Calculated properties

Crystal; Symmetry; Functional; Result
Tb2CuGe4O12; P-1; r²SCAN+U; site moments without 4f moments (Cu) 0.74 μB
TbCr3(BO3)4; R32; r²SCAN+U; site moments without 4f moments (Cr) 2.44 μB
calcium terbium uranium oxide (Ca2TbUO6); R3; r²SCAN+U; site moments without 4f moments (U) 0.90 μB